DFT results

Calculations on BaLa₂PtO₅ (100) (P4/mbm, no. 127) (outermost layer La, subsurface 2 O) with r2SCAN meta-GGA (remark: The ionisation energy lies outside the usual range, so it may be wrong) yield a directionally averaged tensile surface stress of 0.4 N/m. Calculations on YAgNiF₆ (P-31c, no. 163) with r2SCAN+U yield a B/G of 3.48, a longitudinal sound velocity v_L of 3.84 km s⁻¹, a speed of sound (transverse waves) of 1.75 km s⁻¹, an average sound velocity of 1.97 km s⁻¹, a Debye temperature T_D of 239 K and a κ_L,min of 0.68 W m⁻¹ K⁻¹. With HSE06 hybrid DFT, we obtain for BaAu2 (P6/mmm) (remark: doubtful) an electronic DOS in a window of about ±0.2 eV centered on the Fermi energy of 0.304 states/eV per atom and an average Fermi velocity of 7.187 10⁵ m/s. With r2SCAN meta-GGA, we obtain for Y₄Au₂In₅ (P2/m, no. 10) an elastic stiffness constant C44 of 48.2 GPa, an elastic stiffness constant C55 of 33.2 GPa, an elastic stiffness constant C66 of 48.9 GPa, an elastic stiffness constant C15 of -7.1 GPa, an elastic stiffness constant C25 of 1.5 GPa and an elastic stiffness constant C35 of 4.1 GPa. Calculations on an aluminum antisite on the nitrogen site (Al_N) in ScAlN₂ (Pmc2₁, no. 26) (Wyckoff position 2a (0, 0.18, 0.56)) with DD-RSH-CAM (remark: further charges may be stable) yield a charge-state transition level (0/−) referenced to the VBM of 3.58 eV, a charge-state transition level (0/−) under the CBM of 1.12 eV, a charge-state transition level (−/2−) referenced to the VBM of 3.94 eV and a charge-state transition level (−/2−) under the CBM of 0.76 eV. With r2SCAN meta-GGA, we obtain for Ba₃SrNi (Pm-3m, no. 221) an occupation n_5p per Ba atom of 6.0, an occupied Ba 5p band center relative to the Fermi level of -14.24 eV, an occupation n_3d per Ni atom of 9.2 and an occupied Ni 3d band center relative to the Fermi level of -1.30 eV. With HSE06 with spin–orbit coupling, we obtain for electrons in skippenite (Bi2TeSe2) (R-3m) a peak thermoelectric power factor per relaxation time at 300 K of 1.8 ×10¹⁰ W/(m K² s), a peak thermoelectric power factor per relaxation time at 600 K of 5.8 ×10¹⁰ W/(m K² s) and a peak thermoelectric power factor per relaxation time at 900 K of 13 ×10¹⁰ W/(m K² s). With DFT-LDA, we obtain for YTi2Al9 (P-3m1) an electronic DOS in a window of about ±0.4 eV centered on the Fermi energy of 0.462 states/eV per atom and an excess enthalpy over a mechanical mixture of Pm-3m YAl₃ and Pm-3m TiAl₃ of 25.02 meV atom⁻¹. Calculations on MnPt₂Cu (P4/mmm, no. 123) with r2SCAN meta-GGA yield a cohesive energy including spin-orbit coupling of 4.80 eV/atom. Calculations on LiYTi₂O₆ (Pmc2₁, no. 26) with r2SCAN meta-GGA yield a mass density of 4.41 g/cm^3 and a crystal binding energy relative to isolated atoms of 6.59 eV/atom. Calculations on VPd5 (C2/m) (double counting: fixed, bands: pbesol, kelvin: 600) with PBEsol+DMFT at 600 K with a fixed double counting yield a DMFT magnetic-ion character of the band-edge states (lesser of the two edge values, 0 if there is no gap or a broad band defines it) of 0.00 %. With r2SCAN meta-GGA, we obtain for monoclinic ZrO2 (P21/c) a B_0 of 189 GPa. Experiment gives it a bulk modulus of 210 GPa (ZrO2 type, 7-coordinated). With r2SCAN+rVV10, we obtain for a film of GeO₂(100) [P4₂/mnm] on MgPdF₆(11-20) [R-3] a work of separation W_sep of 0.53 J/m2, a minimum interfacial distance of 1.96 Å and an interfacial dipole of -0.19 eV. Calculations on FePtF₆ (R-3, no. 148) with GGA-PBEsol yield an E_f of -1.62 eV/atom. With r2SCAN meta-GGA, we obtain for MgZnTi₂O₆ (R3, no. 146) a B_0 of 186 GPa. Calculations on valence-band holes in Tb₂MgGe₂ (P4/mbm, no. 127) with HSE06 hybrid DFT yield a peak thermoelectric power factor per relaxation time at 300 K of 0.12 ×10¹⁰ W/(m K² s), a peak thermoelectric power factor per relaxation time at 600 K of 0.21 ×10¹⁰ W/(m K² s) and a peak thermoelectric power factor per relaxation time at 900 K of 0.39 ×10¹⁰ W/(m K² s). With r2SCAN meta-GGA, we obtain for Li₂BaPt₃ (10-10) (P6/mmm, no. 191) a specific surface energy of 1.03 J/m2. Calculations on Ca₂Fe₇O₁₁ (110) (C2/m, no. 12) (outermost layer O (out of FeO₂), subsurface Fe, from the bulk band edges) with r2SCAN meta-GGA yield a surface electron affinity (EA) of 3.43 eV. Calculations on CaV₆O₁₆ (Pm, no. 6) with r2SCAN meta-GGA yield a calculated E_gap of 1.74 eV. With r2SCAN+rVV10, we obtain for amorphous SiB₂C₂.₂₆₃ (ρ = 2.527 g/cm³) (remark: a learned potential made the glass) a site-averaged B Born charge of 1.40 e, a site-averaged C Born charge of -2.43 e and a site-averaged Si Born charge of 2.64 e. Calculations on Rb₂KAmCl₆ (R-3m, no. 166) with r2SCAN+rVV10 yield a K NQCC (absolute value) of 2.51 MHz, a max. NQR freq. (K) of 1.26 MHz, an electric field gradient V_zz at Cl of 2.41 ×10²¹ V/m², an electric field gradient asymmetry η at the chlorine nucleus of 0.32, a Cl NQCC (absolute value) of 4.76 MHz and a max. NQR freq. (Cl) of 2.42 MHz. Calculations on P-4m2 AlInP2(100) [zincblende (110)] on F-43m BN(110) with r2SCAN+rVV10 with HSE06 band edges yield a valence-band offset (AlInP₂ minus BN) of 1.76 eV and a conduction-band offset (AlInP₂ minus BN) of -1.84 eV. Calculations on CuInS₂(101) [I-42d] grown on BaO(100) [Fm-3m] with r2SCAN+rVV10 with HSE06 band edges yield a valence-band offset (CuInS₂ minus BaO) of -0.239 eV and a conduction-band offset (CuInS₂ minus BaO) of -2.28 eV. Calculations on La₂O₂Te(101) [I4/mmm] grown on CaGeN₂(110) [I-42d] with r2SCAN+rVV10 with HSE06 band edges yield a valence-band offset (La₂O₂Te minus CaGeN₂) of 1.31 eV and a conduction-band offset (La₂O₂Te minus CaGeN₂) of -0.0817 eV. Calculations on ZrAu5P (P4/mmm) with PET-MAD-S 1.6 (machine-learned potential) (remark: without LO-TO splitting) yield an ω_max(Γ) of 177 1/cm. With r2SCAN meta-GGA, we obtain for Sc2Pt2GaAl3 (Cm) an elastic stiffness constant C44 of 98.6 GPa, an elastic stiffness constant C55 of 72.7 GPa, an elastic stiffness constant C66 of 52.1 GPa, an elastic stiffness constant C15 of -1.2 GPa, an elastic stiffness constant C25 of 3.2 GPa and an elastic stiffness constant C35 of 0.2 GPa. With r2SCAN+U+rVV10, we obtain for KPb₂TiBr₈ (P-1, no. 2) a calculated direct gap E_g^dir of 1.73 eV and a bandgap calculated with spin–orbit coupling (SOC) of 1.66 eV. With HSE06 hybrid DFT, we obtain for ZrTiZnGa (I-4m2, no. 119) a calculated E_gap of 0.00 eV. Calculations on fluorine replacing selenium (F_Se) in MgZnSe₂ (Pmc2₁, no. 26) (Wyckoff position 2b at (0.5, 0.34, 0.87), most favourable chemical potential limit for the defect) with r2SCAN+rVV10 with HSE06 band edges yield an E_f(q = +1, E_F = E_VBM) of -0.30 eV and an E_f(q = -1, E_F = E_VBM) of 4.24 eV. With r2SCAN with the coupling to phonons, we obtain for TiAlB4 (P6/mmm) a r2SCAN Sommerfeld coefficient of 3.16 mJ/(mol K²). With GGA-PBEsol, we obtain for Zn₃Ga₂Se₆ (R3, no. 146) (+1% uniaxial deformation along [0001]) an atomic volume of 23.5 Å^3/atom. With HSE06 hybrid DFT, we obtain for FrEuW₂O₈ (C2/c, no. 15) a calculated E_gap of 2.68 eV.